We ran HSE on InCd2NaS4 (Cm) and found that its ω of the strongest Raman line (ω > 50 cm⁻¹, HSE06) is 343 cm⁻¹, its HSE06 differential Raman cross section per unit volume of the most intense peak above 50 cm⁻¹ is 92.0 10⁻⁹ per cm and steradian, its total Raman scattering efficiency above 50 cm⁻¹ (HSE06, LO modes excluded) is 491.5 10⁻⁹ per cm and steradian, its integrated intensity of the strongest Raman mode normalized to the total spectral area, calculated with HSE06 is 19 % and its ω_max(Γ) in HSE06 without LO-TO splitting is 343 cm⁻¹.